Sr2Ca2Pd3 (space group C2/m) by r²SCAN (remark: metallic, and in good metals electrons carry most of the heat) -> bulk over shear modulus 2.65, longitudinal sound speed 3.27 km/s, transverse sound speed 1.64 km/s, mean sound speed 1.84 km/s, Debye temperature 182 K, minimum lattice thermal conductivity 0.40 W/(m K)